## Rh3TlPb2 (P6/mmm)
r2SCAN results
computed band gap Eg: 0.0 eV

## Cs₂PdI₆ (I4/mmm)
HSE06 results
computed band gap Eg: 1.0 eV

## potassium bromate (R3m)
DD-r²SCANH with spin-orbit coupling results
computed band gap Eg: 6.8 eV

## tungsten disulphide (Pnnm)
HSE06 results
computed band gap Eg: 0.0 eV
expt.: WS2 (P63/mmc): band gap = 1.4 eV (indirect, bulk)

## TiSiC₂ (P3m1), -0.75% equibiaxial strain in (0001)
PBE+D2 results
computed band gap Eg: 1.0 eV

## Cs₃GaF₆ (Fm3̄m)
HSE06 results
computed band gap Eg: 8.1 eV

## zinc-blende indium(III) phosphide (F4̄3m)
SCAN results
computed band gap Eg: 1.0 eV
expt.: band gap = 1.3 eV (300 K)

## In2GaN3 (P-3m1), on the lattice of In2AlN3
HSE06 results
computed band gap Eg: 1.9 eV